{"formula": "Ir2Si", "sg": "Pnma, no. 62", "xc": "r²SCAN", "Ir RMS displacement per axis at 0 K [Å]": 0.027, "Si RMS displacement per axis at 0 K [Å]": 0.045}
{"formula": "Pd5AgAs", "sg": "P4/mmm", "xc": "r²SCAN", "electric field gradient (EFG) Vzz at silver nuclei [×10²¹ V/m²]": 2.61, "Ag quadrupolar asymmetry parameter ηQ": 0.00, "electric field gradient (EFG) Vzz at arsenic nuclei [×10²¹ V/m²]": 1.57, "As quadrupolar asymmetry parameter ηQ": 0.00, "unsigned quadrupole coupling constant (QCC) of As [MHz]": 11.8, "highest As NQR frequency [MHz]": 5.91}
{"formula": "Rb2NaCaF6", "sg": "Fm-3m, no. 225", "case": "at a pressure of 12 GPa", "xc": "PBEsol", "lowest Γ-point phonon frequency excluding acoustic modes (imaginary reported as negative) [cm⁻¹]": -68.99}
{"formula": "PbGeSTe", "sg": "Cm, no. 8", "xc": "PBEsol", "formation energy per atom [eV/atom]": -0.29}
{"formula": "orthorhombic perovskite LaTmO3", "case": "Vac_{O}, Wyckoff position 4c at (0.45, 0.25, 0.62)", "xc": "r²SCAN with HSE06 band edges", "remark": "further charges may be stable", "emission linewidth at 300 K for hole capture by the +1 charge state [eV]": 0.57}
{"formula": "Ag16Mg7InO32", "sg": "I-4, no. 82", "xc": "r²SCAN", "formation energy per atom [eV/atom]": -0.84}
{"formula": "Mg2NiGaO6", "sg": "R3, no. 146", "case": "-0.5% equibiaxial strain in (0001)", "xc": "GAM", "calculated electronic band gap [eV]": 0.00}
{"formula": "NiMn2O6", "sg": "P-31m, no. 162", "case": "300 K", "xc": "r²SCAN+U", "phonon frequency below which 50% of the heat is carried for a grain size of 100 nm [cm⁻¹]": 134, "phonon frequency below which 90% of the heat is carried for a grain size of 100 nm [cm⁻¹]": 274}
{"formula": "Ca2Ni4Ge3P", "sg": "P4mm, no. 99", "xc": "r²SCAN", "L* value": 67, "a* coordinate in CIELAB color space": 2, "color parameter b*": -7, "chroma (C*ab)": 7}
{"formula": "CdAlAsSe", "sg": "R3m", "xc": "r²SCAN and r²SCAN+rVV10", "remark": "signs depend on the cell's orientation", "EO coefficient r33 [pm/V]": -2.51, "EO coefficient r22 [pm/V]": 1.71, "EO coefficient r51 [pm/V]": 1.58, "EO coefficient r13 [pm/V]": 1.23}
{"formula": "TlSe-type thallium monosulfide", "case": "hole-type charge carriers", "xc": "r²SCAN with spin–orbit coupling", "remark": "The undoped crystal's own electrons and holes change the coefficient by 10 μV/K or more up to 10¹⁸ per cm³ at 600 K and up to 10¹⁹ at 900 K, and the second set's often at heavier doping and lower temperature too. Those values, of which some even have their sign reversed, hang on the gap, and on giving electrons and holes the same relaxation time. r2SCAN usually makes a gap too narrow. HSE06 gives these bands a gap of 1.04 eV", "max. power factor/τ (T = 300 K) [×10¹⁰ W/(m K² s)]": 3.3, "max. power factor/τ (T = 600 K) [×10¹⁰ W/(m K² s)]": 8.5, "max. power factor/τ (T = 900 K) [×10¹⁰ W/(m K² s)]": 14}
{"formula": "V2Mn3Al", "sg": "Cmmm, no. 65", "case": "under uniaxial strain of -0.8% in the [100] direction", "xc": "r²SCAN+rVV10", "remark": "doubtful", "magnetization M [μ_B/atom]": 0.67}
{"formula": "Tl3Mg2PaS6", "sg": "C2/m, no. 12", "xc": "HSE06", "calculated Eg (direct) [eV]": 2.50, "calculated Eg (with SOC) [eV]": 1.95, "calculated lowest direct energy gap with spin–orbit effects [eV]": 2.35}
{"formula": "AgSnSeF", "sg": "P4/nmm, no. 129", "xc": "r²SCAN", "formation energy per atom [eV/atom]": -0.99}
{"formula": "LiBiMgO4", "sg": "Imma, no. 74", "xc": "r²SCAN", "formation energy per atom [eV/atom]": -1.80}
{"formula": "Li2AlIrO4", "sg": "P2/m", "xc": "r²SCAN", "lowest Γ-point phonon frequency excluding acoustic modes (imaginary reported as negative) [cm⁻¹]": 130.9}